Calculations on NaPbAs (P6₃mc, #186) with r²SCAN+rVV10 yield a ∂E_g/∂p of -81.8 meV/GPa, a calculated volume deformation potential of the band gap a_V of 1.91 eV, a calculated hydrostatic deformation potential of the lowest direct gap (dE/d ln V) of -1.41 eV and an inverse volume compressibility of 23.3 GPa.

Calculations on KGd(SO4)2 (P-1) with r²SCAN shifted to the HSE06 gap yield a static index of refraction (electronic only) of 1.59, a high-frequency dielectric constant of 2.54, a refractive index n (λ = 589 nm) of 1.60, a static electronic birefringence of 0.020, a birefringence Δn at 589 nm of 0.021 and an Abbe no. of 97.

Calculations on Ti6GaC (R-3) with DFT (r2SCAN) yield a bulk modulus of 128 GPa.

Calculations on I on Te's site in BaY2Te4 (Pnma) (site 4c at 0.37 0.25 0.53) with r²SCAN+rVV10 with HSE06 band edges yield a (+/0) level relative to the valence band maximum of 1.38 eV and a (+/0) level's depth below the conduction band minimum of 0.03 eV.